At the MACE-MPA-0 (machine-learned potential) level, Sr substituting for Y in AlB2-type YB2 (space group P6/mmm) (1 in 8) shows a substitutional energy of 2.93 eV.
According to r2SCAN+rVV10, Bi2S3 (space group C2/m) has a Bi 6s electron count per atom (filled states) of 2.0, a DOS-weighted average of E − E$_{VBM}$ over occupied Bi 6s states of -10.14 eV, a Bi 6p electron count per atom (filled states) of 2.2, a S 3p electron count per atom (filled states) of 4.7 and a DOS-weighted average of E − E$_{VBM}$ over occupied S 3p states of -2.38 eV.
According to r²SCAN, Ta$_{2}$Nb$_{9}$ (space group C2/m) (uniaxial [001] strain of +1.5%) has a lattice constant a of 13.63 Å, a b of 4.635 Å, a c lattice constant of 7.287 Å, a mass density of 10.02 g/cm³, a ⟨d$_{NN}$⟩ of 2.839 Å and a shortest Nb–neighbor distance in the first coordination shell of 2.834 Å.
At the GGA-PBEsol level, CaRuCuSi2 (space group I-4m2) shows a lowest zone-center optical phonon frequency (negative if imaginary) of 160.9 cm⁻¹, a phonon-limited in-plane resistivity ρ$_{ab}$ at 300 K of 20.39 μΩ cm, a phonon contribution to the c-axis resistivity at 300 K of 28.21 μΩ cm, an electron-phonon coupling constant λ of 0.338 and a mean free path of electrons at 300 K of 6.228 nm.
According to r2SCAN+rVV10, Cs$_{2}$SnOS$_{2}$ (space group C2/m) has a convex hull distance ΔE$_{hull}$ of 80 meV/atom, a cohesive energy of the solid of 3.71 eV/atom, a mass density of 3.93 g/cm³ and a ΔE$_{f}$ with SOC of -1.373 eV/atom.
At the HSE level, ordered Mg$_{0.6}$Hg$_{0.2}$Zn$_{0.2}$Te (space group R3m) shows a calculated smallest valence-to-conduction band gap at the same k-point of 1.477 eV.
At the r2SCAN+U level, LiBeCr(PO$_{4}$)$_{2}$ (space group P3) shows a mass density of 3.27 g/cm³ and an energy relative to the most stable decomposition products of 71 meV/atom.
According to r²SCAN, TaV$_{2}$W$_{3}$ (space group P4/mmm) has a Ta 5d PDOS at E$_{F}$ (states/eV/Ta atom) of 0.53, a V 3d PDOS at E$_{F}$ (states/eV/V atom) of 0.83 and a W 5d PDOS at E$_{F}$ (states/eV/W atom) of 0.65.
According to r²SCAN, Mo$_{3}$PtN (space group Pm-3m) has a Mo 4d PDOS at E$_{F}$ (states/eV/Mo atom) of 0.96, a Pt 5d PDOS at E$_{F}$ (states/eV/Pt atom) of 0.37 and a N 2p PDOS at E$_{F}$ (states/eV/N atom) of 0.13.
At the MN15 level, ordered FeAl$_{1.5}$Ga$_{0.5}$ (space group C2) (under biaxial strain of -1% in the (001) plane) shows a calculated smallest valence-to-conduction band gap at the same k-point of 2.751 eV.
According to DFT-LDA, KRhF6 (space group R-3) (at 20 GPa) has a net spin moment of 0.25 μB/atom.
At the r²SCAN level, MgZrPt2Sb2 (space group I-42d) shows a square root of the per-axis mean-square displacement (MSD) of Mg at 0 K of 0.057 Å, a square root of the per-axis mean-square displacement (MSD) of Zr at 0 K of 0.033 Å, a square root of the per-axis mean-square displacement (MSD) of Pt at 0 K of 0.030 Å and a square root of the per-axis mean-square displacement (MSD) of Sb at 0 K of 0.033 Å.
According to HSE, the (100) face of MoMn$_{2}$B$_{4}$ (space group Immm) (film 7.5 angstroms in thickness) has a net spin moment of 0.79 μB/atom.
According to r²SCAN, Ca5Ge2P6 (space group Pbam) (at 300 K) has a κ$_{L}$ ∥ a (within one 100 nm grain) of 2.2 W/m-K, a lattice thermal conductivity along the b axis within a single 100 nm grain of 1.4 W/m-K and a c-axis lattice thermal conductivity of a single 100 nm grain of 4.2 W/m-K.
Measurements on BaO (phase not stated) find an electron mass of 0.59 m_e (600 K, Hall mobility). At the r²SCAN level, baria (space group P6$_{3}$/mmc) shows a m$_{e}$* of 0.64 m_e.
At the r2SCAN+U level, BaCoAtO$_{6}$ (space group P312) shows a convex hull distance ΔE$_{hull}$ of 35 meV/atom, a mass density of 6.12 g/cm³ and a ΔE$_{f}$ with SOC of -1.207 eV/atom.
At the r²SCAN level, Ag$_{3}$In$_{2}$Sn$_{2}$ (space group C2/m) shows a free-carrier plasma energy without interband screening of 5.84 eV, a minimum principal-axis bare plasma energy ħω_p,min of 5.53 eV, a lowest plasmon energy of 11.51 eV, a quasi-static Q$_{LSPR}$ (−ε$_{1}$/ε$_{2}$) at 633 nm of 0.92, a solar absorptance of an opaque sample of 24 % and a visible light transmittance of a 10 nm film of 19 %.
According to r²SCAN, Sm$_{2}$Pd$_{2}$Pb (space group P4/mbm) has a V$_{zz}$ at the Pd nucleus of 11.9 ×10²¹ V/m², a quadrupole asymmetry parameter for palladium of 0.07, a size of the Pd NMR quadrupolar coupling C$_{Q}$ of 191 MHz, a frequency of the uppermost Pd NQR line of 57.1 MHz, a V$_{zz}$ at the Pb nucleus of 18.3 ×10²¹ V/m² and a quadrupole asymmetry parameter for lead of 0.00.
According to GGA-PBEsol, Cd$_{4}$Co (space group Ibam) has a lowest zone-center optical phonon frequency (negative if imaginary) of 35.61 cm⁻¹.
According to GGA-PBEsol, Cu$_{3}$Al$_{2}$Te$_{6}$ (space group R3) has a mean density of states in a window of roughly ±0.4 eV centred on E$_{F}$ of 0.506 states/eV per atom.
According to r2SCAN+rVV10 shifted to the HSE06 gap, Zn$_{4}$MnTe$_{4}$Se (space group I-4) has a calculated absorption onset energy minus bandgap of 0.03 eV, a direct absorption onset at α = 10 μm⁻¹ of 3.04 eV, an optical absorption coefficient for vertical transitions at a wavelength of 589 nm of 0.00 per μm and a photovoltaic efficiency limit of a 0.5 μm film from direct optical transitions of 12.9 %.
According to DD-r2SCANH+SOC, Li$_{2}$Ag$_{2}$TiSe$_{4}$ (space group C222) has a calculated smallest valence-to-conduction band gap at the same k-point of 2.861 eV.
According to r²SCAN, CaScVO$_{4}$ (space group Pnma) has a net spin moment of 0.00 μB/atom.
At the HSE level, C$_{13}$H$_{9}$FO$_{3}$ (space group P-1) shows a calculated band gap E$_{g}$ of 4.02 eV.
At the r2SCAN+D3 level, Zn2Mo3O8 (space group P63mc) shows an enthalpy of formation of -2.00 eV/atom.
At the r²SCAN level, Ta4NbV (space group C2/m) shows a ⟨V$_{Bader}$⟩(Ta) of 18.6 Å³, a ⟨V$_{Bader}$⟩(Nb) of 16.8 Å³ and a ⟨V$_{Bader}$⟩(V) of 13.2 Å³.
At the B3LYP level, 1T-zirconium disulphide (remark: it relaxed far from the starting structure) shows a calculated lowest direct bandgap of 2.97 eV.
At the r2SCAN+rVV10 level, Y6SnSb2Te3 (space group C2/m) shows an Y 4d electron count per atom (filled states) of 2.1, a band center ε_4d − E$_{F}$ of occupied Y states of -3.11 eV, a Sn 5s electron count per atom (filled states) of 1.3, a band center ε_5s − E$_{F}$ of occupied Sn states of -7.58 eV, a Sn 5p electron count per atom (filled states) of 3.3 and a band center ε_5p − E$_{F}$ of occupied Sn states of -1.90 eV.
At the r²SCAN level, La2MgAg4Sn3 (space group P-4m2) shows a plasma energy ħω_p of 3.61 eV, a √⟨v_F²⟩ of 5.79 ×10⁵ m/s, a product of resistivity and mean free path of 22.6 ×10⁻¹⁶ Ω m², a lowest free-carrier plasma energy of 3.09 eV, a largest principal value of ω$_{p}$ of 3.85 eV and a resistivity–mean free path product along the best axis of 19.6 ×10⁻¹⁶ Ω m².
At the r2SCAN+rVV10 level, PbTi$_{3}$O$_{7}$(001) on top of CaF$_{2}$(111) shows an ideal work of separation (W$_{sep}$) of 1.13 J/m^2, a shortest nearest-neighbour distance across the interface of 2.02 Å and an interface dipole potential of 0.89 eV.
According to r²SCAN, ordered CuGaSe$_{0.5}$S$_{1.5}$ (space group C2) has a square root of the per-axis mean-square displacement (MSD) of Cu at 298 K of 0.119 Å, a square root of the per-axis mean-square displacement (MSD) of Ga at 298 K of 0.091 Å, a square root of the per-axis mean-square displacement (MSD) of Se at 298 K of 0.089 Å and a square root of the per-axis mean-square displacement (MSD) of S at 298 K of 0.089 Å.
At the r2SCAN+rVV10 level, Y$_{3}$SbSe$_{3}$ (space group I4$_{1}$32) shows a mean atomic volume of 29.3 Å³/atom.